DFT results

Cd3Hg2S4Se (R3m, no. 160) by PET-OMat-S (machine-learned potential) -> lowest optical phonon frequency at Γ (imaginary shown as negative) 22.60 cm⁻¹